Computed values

At the r²SCAN level, Mo1 Ni6 Zn1 [P4/mmm, no. 123] shows an interband imaginary permittivity ε″ at 3 eV of 16 and an interband imaginary permittivity ε″ at 5 eV of 7.2.
At the r²SCAN level, Al5 Ca1 La4 [P4/mmm, no. 123] shows an interband imaginary permittivity ε″ at 3 eV of 11 and an interband imaginary permittivity ε″ at 5 eV of 4.3.
According to r2SCAN+rVV10, LaY2Te4 [Cmcm] has an interband imaginary permittivity ε″ at 0.5 eV of 16, an interband imaginary permittivity ε″ at 0.75 eV of 9.1, an interband imaginary permittivity ε″ at 1 eV of 5.4, an interband imaginary permittivity ε″ at 1.25 eV of 2.9, an interband imaginary permittivity ε″ at 1.5 eV of 1.9 and an interband imaginary permittivity ε″ at 2 eV of 0.95.
At the r²SCAN level, Ge2 Pt5 [P4/mmm, no. 123] shows an interband imaginary permittivity ε″ at 3 eV of 17 and an interband imaginary permittivity ε″ at 5 eV of 7.8.